GGA-PBEsol predicts that NaAg$_2$AlF$_6$ (Fm-3m, cubic) (under 4.5 GPa pressure) has an electron effective mass of 0.45 m_e.

r²SCAN+rVV10 gives YSbSe$_3$ (P2$_1$/m, monoclinic) an electron effective mass of 0.57 m_e.

r²SCAN gives CsCdScO$_3$ (Cmcm, orthorhombic) an electron effective mass of 0.48 m_e.

r²SCAN+rVV10 gives LaYNBr$_3$ (C2/m, monoclinic) an electron effective mass of 1.60 m_e.

r²SCAN+rVV10 gives CsBiHgBr$_6$ (P312, trigonal) an electron effective mass of 1.00 m_e.

r²SCAN+U predicts that olivine MnFeSiO$_4$ has an electron effective mass of 1.80 m_e.

r²SCAN+rVV10 gives Tl$_3$LaEr$_2$Te$_6$ (C2/m, monoclinic) an electron effective mass of 0.70 m_e.

r²SCAN gives Sr$_3$ZnON$_2$ (P4/mmm, tetragonal) an electron effective mass of 1.10 m_e.

r²SCAN gives CsK$_2$TlF$_4$ (Cm, monoclinic) an electron effective mass of 0.89 m_e.

r²SCAN predicts that AgHg$_2$GaSe$_2$S$_2$ (Fmm2, orthorhombic) has an electron effective mass of 0.05 m_e.

r²SCAN+rVV10 predicts that CsAuBr2Cl (I4/mmm) has an electron effective mass of 0.17 m_e.

r²SCAN+rVV10 predicts that ordered K$_{0.5}$Li$_{0.5}$AgI$_2$ (I222, orthorhombic) has an electron effective mass of 0.43 m_e.

GGA-PBEsol gives ordered MgSn$_{0.75}$Ge$_{0.25}$P$_2$ (P1, triclinic) (remark: doubtful) an electron effective mass of 0.89 m_e.

HSE06 gives β-cristobalite silicon dioxide (I-42d, tetragonal) an electron effective mass of 0.56 m_e. Experiment gives SiO2 (amorphous) an electron mass of 0.5 m_e (film, tunnelling effective mass, thermally grown thin oxide, Fowler-Nordheim tunnelling).

r²SCAN gives CsCeReN4 (P21/m) an electron effective mass of 26.00 m_e.

r²SCAN gives double perovskite strontium yttrium niobate an electron effective mass of 1.00 m_e.